We ran DFT (r2SCAN) on UOTe (uranium oxytelluride) (space group P4/nmm) and found that its magnetic moment per formula unit is 2.02 μB.